DFT results

C18H16BrNO2 [P-1, No. 2]; r²SCAN+rVV10 shifted to the HSE06 gap; refractive index at 589 nm in a direction 28° from the a axis: 1.72; refractive index at 589 nm in a direction 15° from the b axis: 1.86; principal index of refraction at λ = 589 nm with vibration direction 46° from c: 2.12
CsMgPuSe3 [Cmcm]; r²SCAN+rVV10 shifted to the HSE06 gap; n (E ∥ a, λ = 589 nm): 2.25; n (E ∥ b, λ = 589 nm): 2.07; refractive index along the c axis at 589 nm: 2.18
C10H21Br2N3 [P21, No. 4]; r²SCAN+rVV10 shifted to the HSE06 gap; principal index of refraction at λ = 589 nm with vibration direction 42° from c: 1.64; n (E ∥ b, λ = 589 nm): 1.65; refractive index at 589 nm in a direction 46° from the a axis: 1.71
LaKSiO4 [Pnma, No. 62]; r²SCAN shifted to the HSE06 gap; n (E ∥ a, λ = 589 nm): 1.80; n (E ∥ b, λ = 589 nm): 1.77; refractive index along the c axis at 589 nm: 1.79 [experimental value: LaKSiO4 (hexagonal): refractive index = 1.867 (at 589 nm, in the basal plane), refractive index = 1.84 (at 589 nm, along c)]